First-principles data

At the r²SCAN level, Lu₂HfO₅ (space group Cmcm) shows a conventional cell volume (32 atoms) of 474.2 Å³.
According to r²SCAN, Sr₂MgPb₂O₇ (space group P4̄2₁m) has a conventional cell volume (24 atoms) of 417.5 Å³ and a volume per atom of 17.40 Å³.
At the r²SCAN level, AgCu₄ (space group C2/m) shows a volume of the conventional unit cell (Z = 2) of 126.5 Å³.
According to MS2, AuAg₂In₂ (space group Aea2) has a unit cell volume of 409.9 Å³ and a number of formula units Z of 4.